monoclinic Pb₄SnSe₂Te₃ (Cm, no. 8) | PBEsol | unit-cell volume (Z = 2): 617.2 Å³ | volume per atom: 30.86 Å³
cubic Ba₆Sr₂₁O₂₆ (Fm-3m, no. 225) | r2SCAN | unit-cell volume (212 atoms): 3897 Å³
Pb2TiSnO6 (P4/mmm) | PBEsol | unit-cell volume (Z = 1): 127.6 Å³ | volume per atom: 12.76 Å³
tetragonal ScB₄As₅ (I-4, no. 82) | r2SCAN | unit-cell volume (Z = 2): 323.2 Å³ | volume per atom: 16.16 Å³
tetragonal LiFeS₂ (I-42d, no. 122) | PET-OMat-S (machine-learned potential) | unit-cell volume (16 atoms): 297.2 Å³ | volume per atom: 18.57 Å³
HfMoN2 (P-3m1) | PET-MAD-S 1.6 (machine-learned potential) | unit-cell volume (4 atoms): 44.31 Å³ | volume per atom: 11.08 Å³
MgSnO2 (P4mm) | PBE+D3(BJ) | unit-cell volume (Z = 1): 68.76 Å³ | volume per atom: 17.19 Å³
hexagonal Sc₃Ru₂RhAl₃ (P-62m, no. 189) | r2SCAN | unit-cell volume: 151.7 Å³ | number of atoms in the cell: 9